With PET-OMat, harmonic, on a structure that the potential relaxed and DFT didn't, we obtain for Sn5C [R-3m, No. 166] an ω_max(Γ) (MLIP, no LO-TO splitting) of 1714 cm-1, a lowest cell-doubling zone-boundary phonon frequency (MLIP, imaginary modes shown as negative) of -69 cm-1 and a highest phonon wavenumber calculated with a machine-learning force field of 1735 cm-1.